Calculated properties

monoclinic Zr₈Co₂N in C2/m
functional: PBEsol+DMFT at 600 K with a fixed double counting
magnetic ions' share of the states at the poorer edge of the gap by DMFT, taken as 0 if there is no gap or a wide band sets it: 0.00 %
electronic heat capacity coefficient by DMFT: 29.5 mJ/(mol K²)

orthorhombic Mg₄Fe₉Cu₂Cd₃Al₁₀ in Pmmm, double counting: fixed, bands: pbesol, kelvin: 600
functional: PBEsol+DMFT at 600 K with a fixed double counting
magnetic ions' share of the states at the poorer edge of the gap by DMFT, taken as 0 if there is no gap or a wide band sets it: 0.00 %
electronic heat capacity coefficient by DMFT: 176 mJ/(mol K²)

tetragonal Ni₂Pt₃ in I4/mmm, double counting: fixed, bands: pbesol, kelvin: 600
functional: PBEsol+DMFT at 600 K with a fixed double counting
magnetic ions' share of the states at the poorer edge of the gap by DMFT, taken as 0 if there is no gap or a wide band sets it: 0.00 %
electronic heat capacity coefficient by DMFT: 33.5 mJ/(mol K²)

tetragonal NiAl₅ in I4/mcm
functional: r²SCAN+DMFT at 600 K with a fixed double counting
magnetic ions' share of the states at the poorer edge of the gap by DMFT, taken as 0 if there is no gap or a wide band sets it: 0.00 %
electronic heat capacity coefficient by DMFT: 2.652 mJ/(mol K²)

tetragonal TiV₂Ge in P4₂/mmc, double counting: fixed, bands: pbesol, kelvin: 600
functional: PBEsol+DMFT at 600 K with a fixed double counting
magnetic ions' share of the states at the poorer edge of the gap by DMFT, taken as 0 if there is no gap or a wide band sets it: 0.00 %
electronic heat capacity coefficient by DMFT: 26.0 mJ/(mol K²)

monoclinic V₂Cr₂C₃ in C2/m
functional: r²SCAN+DMFT at 600 K with a fixed double counting
magnetic ions' share of the states at the poorer edge of the gap by DMFT, taken as 0 if there is no gap or a wide band sets it: 0.00 %
electronic heat capacity coefficient by DMFT: 15.19 mJ/(mol K²)

orthorhombic Mn₂NiSi₃ in P2₁2₁2₁, double counting: fixed, bands: pbesol, kelvin: 600
functional: PBEsol+DMFT at 600 K with a fixed double counting
magnetic ions' share of the states at the poorer edge of the gap by DMFT, taken as 0 if there is no gap or a wide band sets it: 0.00 %
electronic heat capacity coefficient by DMFT: 24 mJ/(mol K²)

orthorhombic Hf₂NbAl in Cmcm
functional: PBEsol+DMFT at 600 K with a fixed double counting
magnetic ions' share of the states at the poorer edge of the gap by DMFT, taken as 0 if there is no gap or a wide band sets it: 0.00 %
electronic heat capacity coefficient by DMFT: 7.04 mJ/(mol K²)

orthorhombic Ti₃WMo₂B₄ in Amm2
functional: PBEsol+DMFT at 600 K with a fixed double counting
magnetic ions' share of the states at the poorer edge of the gap by DMFT, taken as 0 if there is no gap or a wide band sets it: 0.00 %
electronic heat capacity coefficient by DMFT: 9.39 mJ/(mol K²)

TiCrMnC in P4/mmm, double counting: fixed, bands: r2scan, kelvin: 600
functional: r²SCAN+DMFT at 600 K with a fixed double counting
magnetic ions' share of the states at the poorer edge of the gap by DMFT, taken as 0 if there is no gap or a wide band sets it: 0.00 %
electronic heat capacity coefficient by DMFT: 11.6 mJ/(mol K²)

NbV4Ga3 in P4/mmm, double counting: fixed, bands: r2scan, kelvin: 600
functional: r²SCAN+DMFT at 600 K with a fixed double counting
magnetic ions' share of the states at the poorer edge of the gap by DMFT, taken as 0 if there is no gap or a wide band sets it: 0.00 %
electronic heat capacity coefficient by DMFT: 31.2 mJ/(mol K²)

orthorhombic LuSc₂V₃Ge₃ in Immm, double counting: fixed, bands: pbesol, kelvin: 600
functional: PBEsol+DMFT at 600 K with a fixed double counting
magnetic ions' share of the states at the poorer edge of the gap by DMFT, taken as 0 if there is no gap or a wide band sets it: 0.00 %
electronic heat capacity coefficient by DMFT: 45.9 mJ/(mol K²)

hexagonal Cr₄AlGeC₂ in P-6m2
functional: PBEsol+DMFT at 600 K with a fixed double counting
magnetic ions' share of the states at the poorer edge of the gap by DMFT, taken as 0 if there is no gap or a wide band sets it: 0.00 %
electronic heat capacity coefficient by DMFT: 26.368 mJ/(mol K²)

tetragonal MnFe₂CoBe₈ in P-4m2, double counting: fixed, bands: r2scan, kelvin: 600
functional: r²SCAN+DMFT at 600 K with a fixed double counting
magnetic ions' share of the states at the poorer edge of the gap by DMFT, taken as 0 if there is no gap or a wide band sets it: 0.00 %
electronic heat capacity coefficient by DMFT: 58 mJ/(mol K²)

cubic La₁₂Fe₆Sn in Im-3, double counting: fixed, bands: pbesol, kelvin: 600
functional: PBEsol+DMFT at 600 K with a fixed double counting
magnetic ions' share of the states at the poorer edge of the gap by DMFT, taken as 0 if there is no gap or a wide band sets it: 0.00 %
electronic heat capacity coefficient by DMFT: 260 mJ/(mol K²)

monoclinic YTi₄N₆ in C2, double counting: fixed, bands: pbesol, kelvin: 600
functional: PBEsol+DMFT at 600 K with a fixed double counting
magnetic ions' share of the states at the poorer edge of the gap by DMFT, taken as 0 if there is no gap or a wide band sets it: 0.00 %
electronic heat capacity coefficient by DMFT: 5.9 mJ/(mol K²)

orthorhombic ScCoAl in Cmcm, double counting: fixed, bands: pbesol, kelvin: 600
functional: PBEsol+DMFT at 600 K with a fixed double counting
magnetic ions' share of the states at the poorer edge of the gap by DMFT, taken as 0 if there is no gap or a wide band sets it: 0.00 %
electronic heat capacity coefficient by DMFT: 9.81 mJ/(mol K²)

hexagonal ScFeGe in P-62m, double counting: fixed, bands: r2scan, kelvin: 600
functional: r²SCAN+DMFT at 600 K with a fixed double counting
magnetic ions' share of the states at the poorer edge of the gap by DMFT, taken as 0 if there is no gap or a wide band sets it: 0.00 %
electronic heat capacity coefficient by DMFT: 25.8 mJ/(mol K²)

tetragonal NbV₅Au₂ in P-4m2, double counting: fixed, bands: r2scan, kelvin: 600
functional: r²SCAN+DMFT at 600 K with a fixed double counting
magnetic ions' share of the states at the poorer edge of the gap by DMFT, taken as 0 if there is no gap or a wide band sets it: 0.00 %
electronic heat capacity coefficient by DMFT: 60.8 mJ/(mol K²)

orthorhombic Sc₃Co₂Si₃ in Cmcm
functional: PBEsol+DMFT at 600 K with a fixed double counting
magnetic ions' share of the states at the poorer edge of the gap by DMFT, taken as 0 if there is no gap or a wide band sets it: 0.00 %
electronic heat capacity coefficient by DMFT: 16.16 mJ/(mol K²)

tetragonal SrNi₂GeAs in I4mm
functional: r²SCAN+DMFT at 600 K with a fixed double counting
magnetic ions' share of the states at the poorer edge of the gap by DMFT, taken as 0 if there is no gap or a wide band sets it: 0.00 %
electronic heat capacity coefficient by DMFT: 8.95 mJ/(mol K²)

Ti5Ni3 in P4/mmm
functional: PBEsol+DMFT at 600 K with a fixed double counting
magnetic ions' share of the states at the poorer edge of the gap by DMFT, taken as 0 if there is no gap or a wide band sets it: 0.00 %
electronic heat capacity coefficient by DMFT: 25.44 mJ/(mol K²)

orthorhombic Ta₃GaC in Cmcm
functional: PBEsol+DMFT at 600 K with a fixed double counting
magnetic ions' share of the states at the poorer edge of the gap by DMFT, taken as 0 if there is no gap or a wide band sets it: 0.00 %
electronic heat capacity coefficient by DMFT: 5.35 mJ/(mol K²)

orthorhombic Y₁₂MgCo₅ in Immm
functional: r²SCAN+DMFT at 600 K with a fixed double counting
magnetic ions' share of the states at the poorer edge of the gap by DMFT, taken as 0 if there is no gap or a wide band sets it: 0.00 %
electronic heat capacity coefficient by DMFT: 42.8 mJ/(mol K²)